Computed values

[r2SCAN+rVV10] InAl2P3 (Imm2): net spin moment = 0.00 Bohr magnetons per atom
[DFT-r2SCAN] AgSrSF (Cmme): net spin moment = 0.00 Bohr magnetons per atom
[DFT-r2SCAN] CoK2CsO2 (I4/mmm): net spin moment = 0.00 Bohr magnetons per atom
[DFT-r2SCAN] ReMoTh4C4 (Cm): net spin moment = 0.00 Bohr magnetons per atom
[r2SCANh] AuYO2 (R-3m): net spin moment = 0.00 Bohr magnetons per atom
[DFT-r2SCAN] TaLi3O4 (I-42m): net spin moment = 0.00 Bohr magnetons per atom
[DFT-r2SCAN] ZnNb4C3 (R-3m): net spin moment = 0.00 Bohr magnetons per atom
[DFT-r2SCAN] CaBaP2 (R-3m): net spin moment = 0.00 Bohr magnetons per atom
[DFT-r2SCAN] Th2Ir5B4 (Fmmm): net spin moment = 0.00 Bohr magnetons per atom
[DFT-r2SCAN] RhCu4Zn2 (R-3m): net spin moment = 0.00 Bohr magnetons per atom
[DFT (LDA)] Pb2CdNa (I4/mmm): net spin moment = 0.00 Bohr magnetons per atom
[DFT-PBE] Zn8La3 (Immm): net spin moment = 0.00 Bohr magnetons per atom
[DFT-PBE] HfRb2As2 (Ibam): net spin moment = 0.00 Bohr magnetons per atom
[DFT-PBEsol] Ir2SrAs2 (I4/mmm): net spin moment = 0.00 Bohr magnetons per atom
[r2SCAN+rVV10] 1T-NiTe2 (P-3m1): net spin moment = 0.00 Bohr magnetons per atom
[DFT-r2SCAN] WNb4 (Fmmm): net spin moment = 0.00 Bohr magnetons per atom
[HSE06+D3] Th2BaSe5 (I4/mcm): net spin moment = 0.00 Bohr magnetons per atom
[DFT-r2SCAN] TcWP2 (P-6m2): net spin moment = 0.00 Bohr magnetons per atom
[DFT-r2SCAN] AlLuCO (R-3m): net spin moment = 0.00 Bohr magnetons per atom
[r2SCAN+U] VTiCs2F6 (C2/m) (remark: the magnetic order is undecided): net spin moment = 0.10 Bohr magnetons per atom
[r2SCAN+rVV10] CsPbBiBr6 (P312): net spin moment = 0.00 Bohr magnetons per atom
[r2SCAN+U+rVV10] stibivanite-2M (VSb2O5): net spin moment = 0.00 Bohr magnetons per atom
[DFT-r2SCAN] ZnBePt (Cmcm): net spin moment = 0.00 Bohr magnetons per atom
[r2SCAN+rVV10] M-type TaLuO4: net spin moment = 0.00 Bohr magnetons per atom
[DFT-r2SCAN] IrRh2Ta (I4/mmm): net spin moment = 0.00 Bohr magnetons per atom
[DFT-r2SCAN] AlCaBaF7 (C2/m): net spin moment = 0.00 Bohr magnetons per atom
[DFT-r2SCAN] PbZr3 (Pm-3n): net spin moment = 0.26 Bohr magnetons per atom
[r2SCAN+rVV10] AcRbS2 (R-3m): net spin moment = 0.00 Bohr magnetons per atom
[DFT-r2SCAN] ThC2N4 (I4/mmm): net spin moment = 0.00 Bohr magnetons per atom
[r2SCAN+U] Fe2Ba3TeO9 (P63mc): net spin moment = 0.00 Bohr magnetons per atom
[r2SCAN+rVV10] Cu2O (Pn-3m): net spin moment = 0.00 Bohr magnetons per atom
[r2SCAN+rVV10] W2HgS4 (P-6m2): net spin moment = 0.00 Bohr magnetons per atom